{"formula": "C2H5Cl", "sg": "P21/c, No. 14", "case": "at a pressure of 1 GPa", "xc": "r2SCAN+D3(BJ)", "maximum first-shell bond length around hydrogen [Å]": 1.090, "volume change [%]": -8.574}